Compound	Space group	Case	Functional	Result
ScSbS3	P2_1/m, No. 11	conduction electrons	HSE06 + SOC	Seebeck coefficient α for a doping density of 1e+18/cm³ at 600 K -591 μV K⁻¹; Seebeck coefficient α for a doping density of 1e+19/cm³ at 600 K -393 μV K⁻¹; Seebeck coefficient α for a doping density of 1e+20/cm³ at 600 K -201 μV K⁻¹; Seebeck coefficient α for a doping density of 1e+21/cm³ at 600 K -51 μV K⁻¹
InAlTe3	Cc	(010) surface, 6.4 Å film	N12-SX	calculated minimum direct band gap 1.881 eV
Pd7Co	Fm-3m, No. 225	on the lattice of CoFe7	DFT (LDA)	magnetization M 0.43 μB/atom
In2RhNiLa	P4/nmm, No. 129	-	DFT-r2SCAN	electric field gradient (EFG) Vzz at lanthanum nuclei -2.16 ×10²¹ V/m²; La-site field-gradient asymmetry parameter 0.00; magnitude of the La quadrupole coupling constant 10.8 MHz; highest NQR transition frequency for La 2.31 MHz; electric field gradient (EFG) Vzz at nickel nuclei -0.86 ×10²¹ V/m²; Ni-site field-gradient asymmetry parameter 0.00
Al2O3(01-12) [R-3c]/NiSi3P4(102) [I-42m] heterointerface	-	-	r2SCAN+rVV10 with HSE06 band edges	valence band offset of Al2O3 with respect to NiSi3P4 -4.68 eV; conduction band offset of Al2O3 with respect to NiSi3P4 2.60 eV
PdAc4O7	C2/m, No. 12	-	r2SCAN + SOC	r2SCAN Eg w/ SOC 0.54 eV
CoSb2-type RhP2	-	vacancy on the rhodium sublattice (V_Rh), in the growth that favours it most	r2SCAN with HSE06 band edges	formation energy in the -1 charge state with the Fermi level at the valence band maximum 5.16 eV; formation energy in the -2 charge state with the Fermi level at the valence band maximum 5.80 eV; formation energy in the -3 charge state with the Fermi level at the valence band maximum 7.00 eV
α-Na2Si2O5	-	-	DFT-r2SCAN	calculated energy band gap 5.26 eV